Calculated properties

Crystal; Space group; Theory; Result
VNb2CN2; P-6m2, No. 187; GGA-PBEsol; "volume of the conventional unit cell 60.74 Å³; number of atoms in the cell 6; volume per atom 10.12 Å³"
ordered ZnS0.5Se0.5; P-4m2, No. 115; GGA-PBEsol; volume of the conventional unit cell (4 atoms) 82.98 Å³
Ba5CdSb2; I4/mcm; r²SCAN+rVV10; "volume of the conventional unit cell 1272 Å³; number of formula units Z 4; volume per atom 39.76 Å³"
CsCl-type PdLi; -; r²SCAN; volume of the conventional unit cell (Z = 1) 25.98 Å³
K3GdO3; C2/m, No. 12; PBE+U; "volume of the conventional unit cell 645.7 Å³; number of formula units Z 4"
BaTiO3; I4/m, No. 87; r²SCAN; "volume of the conventional unit cell 610.5 Å³; number of atoms in the cell 40"
AlNH2; Cm, No. 8; rev-vdW-DF2; "volume of the conventional unit cell (Z = 2) 79.86 Å³; volume per atom 9.982 Å³"
BiSb3Se2Te2S2; Cm; PBE+D3(BJ); volume of the conventional unit cell (20 atoms) 561.7 Å³
Cd2Al2SiGeN6; P1, No. 1; HSE; "volume of the conventional unit cell 140.1 Å³; number of formula units Z 1"
BaSrCaH4Br2; P4/nmm, No. 129; r²SCAN; volume of the conventional unit cell (18 atoms) 368.1 Å³
MoPtPd; Imm2, No. 44; GGA-PBEsol; "volume of the conventional unit cell 88.09 Å³; number of atoms in the cell 6; volume per atom 14.68 Å³"
Ba3ZnGa3; C2/m, No. 12; r²SCAN; volume of the conventional unit cell (28 atoms) 889.3 Å³
Ra2CmOsO6; Fm-3m, No. 225; r²SCAN; "volume of the conventional unit cell 628.0 Å³; number of atoms in the cell 40"
CoRuAlGe; F-43m, No. 216; r²SCAN; "volume of the conventional unit cell 200.0 Å³; number of formula units Z 4"
Cd3HgSTe3; R3m, No. 160; GGA-PBEsol; "volume of the conventional unit cell (hexagonal axes, 24 atoms) 762.2 Å³; volume per atom 31.76 Å³"
SbScF6; R-3; GGA-PBEsol; "volume of the conventional unit cell (hexagonal axes) 436.9 Å³; number of atoms in the cell 24"